Calculated properties

At the r2SCAN meta-GGA level, Al2CS in P-4m2, No. 115 shows a rms displacement along one axis at 0 K (Al) of 0.047 Å, a rms displacement along one axis at 0 K (C) of 0.053 Å and a rms displacement along one axis at 0 K (S) of 0.046 Å.

According to r2SCAN+U, perovskite lutetium manganite has a rms displacement along one axis at 0 K (Lu) of 0.031 Å, a rms displacement along one axis at 0 K (Mn) of 0.037 Å and a rms displacement along one axis at 0 K (O) of 0.054 Å.

According to r2SCAN+U, Sr2MnTiO6 in Fm-3m has a rms displacement along one axis at 0 K (Sr) of 0.039 Å, a rms displacement along one axis at 0 K (Mn) of 0.033 Å, a rms displacement along one axis at 0 K (Ti) of 0.037 Å and a rms displacement along one axis at 0 K (O) of 0.057 Å.

At the r2SCAN meta-GGA level, ZnRhZr4 in P4/mmm, No. 123 shows a rms displacement along one axis at 0 K (Zr) of 0.037 Å, a rms displacement along one axis at 0 K (Rh) of 0.044 Å and a rms displacement along one axis at 0 K (Zn) of 0.048 Å.

According to r2SCAN+rVV10, β-cuprous iodide in P-3m1, No. 164 has a rms displacement along one axis at 0 K (Cu) of 0.059 Å and a rms displacement along one axis at 0 K (I) of 0.044 Å.

At the r2SCAN+U level, MnCoAsO6 in C2/c, No. 15 shows a rms displacement along one axis at 0 K (Co) of 0.038 Å, a rms displacement along one axis at 0 K (Mn) of 0.034 Å, a rms displacement along one axis at 0 K (As) of 0.032 Å and a rms displacement along one axis at 0 K (O) of 0.050 Å.

At the r2SCAN+U level, alpha-manganese sulphate shows a rms displacement along one axis at 0 K (Mn) of 0.047 Å, a rms displacement along one axis at 0 K (S) of 0.042 Å and a rms displacement along one axis at 0 K (O) of 0.061 Å.

At the r2SCAN+U level, Mo2Y2O7 in I41/a, No. 88 shows a rms displacement along one axis at 0 K (Y) of 0.039 Å, a rms displacement along one axis at 0 K (Mo) of 0.031 Å and a rms displacement along one axis at 0 K (O) of 0.056 Å.

At the r2SCAN+U level, SnGeVO6 in P42nm, No. 102 shows a rms displacement along one axis at 0 K (Sn) of 0.029 Å, a rms displacement along one axis at 0 K (Ge) of 0.033 Å, a rms displacement along one axis at 0 K (V) of 0.036 Å and a rms displacement along one axis at 0 K (O) of 0.051 Å.

According to r2SCAN+rVV10, RbLiCl2 in Cmcm has a rms displacement along one axis at 0 K (Rb) of 0.056 Å, a rms displacement along one axis at 0 K (Li) of 0.093 Å and a rms displacement along one axis at 0 K (Cl) of 0.068 Å.

At the r2SCAN+U level, NiFeO(PO4) in Pnma shows a rms displacement along one axis at 0 K (Ni) of 0.040 Å, a rms displacement along one axis at 0 K (Fe) of 0.039 Å, a rms displacement along one axis at 0 K (P) of 0.038 Å and a rms displacement along one axis at 0 K (O) of 0.056 Å.

At the r2SCAN meta-GGA level, CuB4O7 in Cmcm shows a rms displacement along one axis at 0 K (Cu) of 0.038 Å, a rms displacement along one axis at 0 K (B) of 0.048 Å and a rms displacement along one axis at 0 K (O) of 0.047 Å.